DFT results

Task: estimate the r2SCAN result for Y2ScPt2In3 [Amm2].
Answer: ⟨q_Bader⟩(Y) 1.68 e, ⟨q_Bader⟩(Sc) 1.61 e, ⟨q_Bader⟩(Pt) -1.83 e and ⟨q_Bader⟩(In) -0.44 e

Q: What does PBEsol give for Pu3Al [P4mm] ((001) plane strained biaxially by +1.2%)?
A: The average DOS within approximately ±0.4 eV of the Fermi level is 2.518 states/eV per atom, the largest atomic spin magnetic moment is 3.609 μB, the energy relative to the unstrained structure is 2.000 meV per atom and the average in-plane stress (tensile positive) is 1.105 GPa.

Q: What does r2SCAN+rVV10 with HSE06 band edges give for RbNdO2(10-14) (R-3m) deposited on InAs(110) (F-43m) (remark: 4f levels left out)?
A: The Ev(RbNdO2) - Ev(InAs) is -1.16 eV and the Ec(RbNdO2) - Ec(InAs) is 3.34 eV.

Q: What does r2SCAN+rVV10 shifted to the HSE06 gap give for K3U2VTe6 [C2/m]?
A: The computed absorption onset relative to the band gap is 0.02 eV, the direct absorption coefficient at 589 nm is 9.0 per μm and the maximum theoretical PV efficiency for a 0.5-micrometer-thick absorber (direct absorption only) is 18.8 %.

Q: What does optB86b-vdW give for Zn2GeSiN4 [I-42m] (-1% uniaxial strain parallel to [001])?
A: The energy relative to the unstrained structure is 0.691 meV per atom and the uniaxial stress σ (positive in tension) is -1.934 GPa.

Q: What does r2SCAN+rVV10 shifted to the HSE06 gap give for Na4ZnAs2 [R-3m]?
A: The static index of refraction (electronic only) is 2.46, the high-frequency relative permittivity is 6.04, the refractive index at a wavelength of 589 nm is 2.92, the birefringence in the long-wavelength limit is 0.584, the Δn(589 nm) is 0.915 and the direct absorption onset at α = 1 μm⁻¹ is 1.86 eV.

Task: estimate the PBEsol on HSE06 bands + SOC result for negative charge carriers (e⁻) in MgMoN2 [P63/mmc].
Answer: total DOS mass md* at T = 300 K 2.8 m₀, band-edge effective density of states at T = 300 K 12 ×10¹⁹ per cm³, modelled thermoelectric power at 1 × 10¹⁸ carriers/cm³ and 300 K -540 uV/K, modeled maximum power factor at 300 K 55 μW/(cm K²), high-frequency relative permittivity 10.6 and εs 14.7

Q: What does HSE06 + SOC give for electrons in BeAlSiO4(OH) [P21/c]?
A: The (S²σ/τ)_max at T = 300 K is 2.8 ×10¹⁰ W/(m K² s), the (S²σ/τ)_max at T = 600 K is 8.2 ×10¹⁰ W/(m K² s) and the (S²σ/τ)_max at T = 900 K is 15 ×10¹⁰ W/(m K² s).

Q: What does r2SCAN+rVV10 give for ScNbOSe3 [C2/m]?
A: The mean atomic volume is 18.3 Å3/atom.

Task: estimate the r2SCAN result for Au7Zn3Ga [C2/m].
Answer: L* (CIELAB colour) 91, CIELAB a* (+ red, − green) -1, yellowness (b*) 4 and C* 4

Q: What does r2SCAN+rVV10 give for a random substitutional alloy of Pt0.762Ti0.238Se2 [P-3m1]?
A: The average Pt–Se nearest-neighbor distance is 2.51 angstrom and the average Ti–Se nearest-neighbor distance is 2.58 angstrom.

Task: estimate the PBEsol result for W2IrCu [Cmmm].
Answer: softest optical mode frequency at q = 0 (negative if unstable) 63.92 cm⁻¹, electron-phonon coupling constant λ 0.491 and electron MFP at 300 K 6.527 nm